Simulation summary

At the r²SCAN+rVV10 with HSE06 band edges level, Nd_Zn in tetragonal ZnBr₂ (space group I4₁/acd, no. 142) (at the defect's most favorable μ limit) shows a defect formation energy at mid-gap of 1.20 eV.

At the r²SCAN+rVV10 with HSE06 band edges level, Seᵢ in orthorhombic KCu₂NbSe₄ (space group Ama2, no. 40) (at the defect's most favorable μ limit) shows a defect formation energy at mid-gap of 0.36 eV.

According to r²SCAN+rVV10 with HSE06 band edges, V_Ca in orthorhombic Ca₅Al₂Sb₆ (space group Pbam, no. 55) (Wyckoff site 4g, x = 0.17, y = 0.51, z = 0, growth conditions minimizing the defect's E_form) (remark: further charges may be stable) has a defect formation energy at mid-gap of 1.11 eV.

According to r²SCAN+rVV10 with HSE06 band edges, F_S in tungstenite (WS₂) (space group P6₃/mmc, no. 194) (at the defect's most favorable μ limit) has a defect formation energy at mid-gap of 1.78 eV.

At the r²SCAN with HSE06 band edges level, P_Si in tetragonal BeCdSi₂P₄ (space group I-4, no. 82) (Wyckoff 2d, x = 0, y = 0.5, z = 0.75, most favourable chemical potentials for this defect) (remark: further charges may be stable) shows a defect formation energy at mid-gap of 0.62 eV.

At the r²SCAN with HSE06 band edges level, V_Ba in cubic perovskite BaZrO₃ (at the defect's most favorable μ limit) shows a defect formation energy at mid-gap of 0.35 eV.

At the r²SCAN+rVV10 with HSE06 band edges level, Liᵢ in monoclinic CsOH·3H₂O (space group P2₁/c, no. 14) (at the defect's most favorable μ limit) (remark: further charges may be stable) shows a defect formation energy at mid-gap of 0.80 eV.

According to r²SCAN with HSE06 band edges, Mg vacancy in CaMgGe (space group Pnma) (in the growth that favours it most) has a defect formation energy at mid-gap of 0.88 eV.

At the r²SCAN+rVV10 with HSE06 band edges level, Gaᵢ in orthorhombic BaGa₂Se₄ (space group Cccm, no. 66) (at the defect's most favorable μ limit) (remark: further charges may be stable) shows a defect formation energy at mid-gap of 0.54 eV.

At the r²SCAN with HSE06 band edges level, Na vacancy in Na3BP2 (space group P21/c) (site 4e at 0.22 0.03 0.39, in the growth that favours it most) (remark: further charges may be stable) shows a defect formation energy at mid-gap of 0.95 eV.

At the r²SCAN with HSE06 band edges level, Cl on S's site in K2Ag4S3 (space group C2/m) (site 4i at 0.35 0 0.46, in the growth that favours it most) shows a defect formation energy at mid-gap of 1.09 eV.

According to r²SCAN with HSE06 band edges, F on O's site in brannerite-type CdV2O6 (space group C2/m) (site 4i at 0.33 0 0.87, in the growth that favours it most) (remark: further charges may be stable) has a defect formation energy at mid-gap of -0.39 eV.

According to r²SCAN with HSE06 band edges, Hᵢ in chalcopyrite AgAlSe₂ (at the defect's most favorable μ limit) (remark: further charges may be stable) has a defect formation energy at mid-gap of 1.72 eV.

According to r²SCAN with HSE06 band edges, F_O in orthorhombic Ca₃Ti₂O₇ (space group Cmc2₁, no. 36) (Wyckoff position 8b at (0.2, 0.19, 0.52), most favourable chemical potential limit for the defect) has a defect formation energy at mid-gap of -1.77 eV.

According to r²SCAN with HSE06 band edges, Si_C in tetragonal Mg₂B₂₄C (space group P-4n2, no. 118) (at the defect's most favorable μ limit) has a defect formation energy at mid-gap of 1.37 eV.

According to r²SCAN with HSE06 band edges, N vacancy in CaCuN (space group P42/mmc) (in the growth that favours it most) has a defect formation energy at mid-gap of 1.32 eV.